Calculations on Mg vacancy in Mg2TiO4 (space group P4122) (site 4a at 0 0.25 0) with r2SCAN with HSE06 band edges yield a ZPL of the conduction-band-to-defect transition (initial charge state -1) of 3.37 eV, a Franck–Condon shift for electron capture at charge -1 of 1.53 eV, an avg. phonon energy (e⁻ capture at q = -1) of 58 meV, a Huang–Rhys factor (lower bound) for electron capture in the -1 charge state of 26.4, a classical ΔEb for nonradiative electron capture at charge -1 of 0.56 eV and a free-to-bound emission peak (radiative electron capture, initial q = -1) of 1.84 eV.
With r2SCAN+rVV10 with HSE06 band edges, we obtain for a gallium vacancy (V_Ga) in CsGaSe₃ (space group #14) (remark: further charges may be stable) a ZPL of the conduction-band-to-defect transition (initial charge state 0) of 1.88 eV, a Franck–Condon shift for electron capture at charge 0 of 0.79 eV, an avg. phonon energy (e⁻ capture at q = 0) of 16 meV, a Huang–Rhys factor (lower bound) for electron capture in the 0 charge state of 48.4, a classical ΔEb for nonradiative electron capture at charge 0 of 0.37 eV and a free-to-bound emission peak (radiative electron capture, initial q = 0) of 1.08 eV.